Simulation summary

Al1 Co2 Zr2 (Cmmm) | r2SCAN + spin-orbit coupling | orbital moments (spins along c, Co): 0.037 μB | orbital moments (spins along b, Co): 0.038 μB
Fe1 Rh2 V1 (I4/mmm) | r2SCAN + spin-orbit coupling | orbital moments (spins along c, V): -0.008 μB | orbital moments (spins along a, V): -0.007 μB
LaCrO4 (I41/amd) | r2SCAN + spin-orbit coupling | orbital moments (spins along c, Cr): -0.029 μB | orbital moments (spins along a, Cr): -0.007 μB
C15 ScFe2 | r2SCAN + spin-orbit coupling | orbital moments (spins along a, Sc): -0.003 μB | orbital moments (spins along a, Fe): 0.034 μB
Fe4 Ir1 W1 (F-43m) | r2SCAN + spin-orbit coupling | orbital moments (spins along a, W): -0.061 μB | orbital moments (spins along a, Fe): 0.108 μB | orbital moments (spins along a, Ir): 0.070 μB
Mn2VSe4 (C2/m) | r2SCAN + spin-orbit coupling | orbital moments (spins along b, V): -0.042 μB
Fe1 Ir2 Zn1 (C2/m) | r2SCAN + spin-orbit coupling | orbital moments (spins along b, Fe): 0.086 μB
Al3 Fe1 Si2 Ti3 (P-62m) | r2SCAN + spin-orbit coupling | orbital moments (spins along c, Ti): -0.004 μB | orbital moments (spins along a, Ti): -0.004 μB